Computed values

At the r²SCAN level, AgSiF5 (space group C2/c) (at 300 K) shows a lattice thermal conductivity of 1.8 W/(m K), an isotopically pure lattice thermal conductivity of 1.8 W/(m K), a lattice thermal conductivity in 100 nm grains of 1.7 W/(m K), a lattice thermal diffusivity of 0.77 mm²/s, an isochoric heat capacity of 2.29 MJ/(m³ K) and a heat capacity weighted anharmonic linewidth percent of frequency of 7.7. According to r2SCAN+U, orthorhombic neodymium cobalt oxide (space group Pnma) (600 K) has a lattice thermal conductivity (a) of 3.2 W/(m K), a lattice thermal conductivity (b) of 2.9 W/(m K) and a lattice thermal conductivity (c) of 3.7 W/(m K). At the r2SCAN+U level, Cr3Sr2O8 (space group P-1) (600 K) shows a lattice thermal conductivity (a) of 4.3 W/(m K), a lattice thermal conductivity (b) of 3.7 W/(m K) and a lattice thermal conductivity (c) of 3.5 W/(m K). At the r2SCAN+rVV10 level, CdAg2P2S6 (space group C2/c) (300 K) shows a lattice thermal conductivity of 1.1 W/(m K), an isotopically pure lattice thermal conductivity of 1.1 W/(m K), a lattice thermal conductivity in 100 nm grains of 0.78 W/(m K), a lattice thermal diffusivity of 0.67 mm²/s, an isochoric heat capacity of 1.69 MJ/(m³ K) and a heat capacity weighted anharmonic linewidth percent of frequency of 6.5. At the r²SCAN level, magnesium germanium diphosphide (MgGeP2) (space group P-4m2) (300 K) shows a lattice thermal conductivity (a) of 35 W/(m K), a lattice thermal conductivity (b) of 35 W/(m K) and a lattice thermal conductivity (c) of 22 W/(m K). Experiment gives YScO3 (cubic sesquioxide, Ia-3) a thermal conductivity of 4.1 W/(m K) (single crystal, undoped). According to r²SCAN, yttrium orthoscandate (YScO3) (space group P6_3cm) (300 K) has a lattice thermal conductivity (a) of 12 W/(m K), a lattice thermal conductivity (b) of 12 W/(m K) and a lattice thermal conductivity (c) of 11 W/(m K).